Simulation summary

Q: What does a calculation of effective masses (r2SCAN on HSE06's structure, without spin-orbit coupling) give for ZrNbO<sub>4</sub>F in P222<sub>1</sub>, #17?
A: The holes' distance to the next band at their edge is 0.06 eV.

Q: What does MACE-MPA-0 (machine-learned potential) give for InTi<sub>5</sub> intermetallic in P-6m2, #187 (under 10 GPa pressure) (remark: without LO-TO splitting)?
A: The highest zone-center phonon is 245 cm⁻¹.

Task: estimate the r²SCAN result for Nb3AlC2 in P63/mmc.
Answer: shear modulus 148 GPa and Young's modulus 361 GPa

Task: estimate the r2SCAN+U result for BaMo(PO4)2 in P-1.
Answer: elastic constant (C24) 17.8 GPa, elastic constant (C25) 4.4 GPa, elastic constant (C26) -23.8 GPa, elastic constant (C34) 6.3 GPa, elastic constant (C35) 11.5 GPa and elastic constant (C36) -21.0 GPa